First-principles data

RhAsTe (#29) by r²SCAN -> formation energy relative to the convex hull 8 meV atom⁻¹, E_coh 4.08 eV/atom, D_calc 8.47 g/cm³, formation energy with SOC -0.548 eV/atom; vs measured: RhAsTe (pyrite type, Pa-3): density = 8.66 g/cm³ (298 K, X-ray density)
Pb₂In₃PaSe₆ (#12) by r2SCAN+rVV10 -> formation energy relative to the convex hull 41 meV atom⁻¹, E_coh 3.91 eV/atom, D_calc 6.87 g/cm³, formation energy with SOC -0.777 eV/atom
V₄O₇F₅ (#1) by r2SCAN+U -> formation energy relative to the convex hull 40 meV atom⁻¹, D_calc 3.48 g/cm³
CsRb₂PaO₄ (#12) by r²SCAN -> formation energy relative to the convex hull 3 meV atom⁻¹, E_coh 5.09 eV/atom, D_calc 5.85 g/cm³, formation energy with SOC -2.608 eV/atom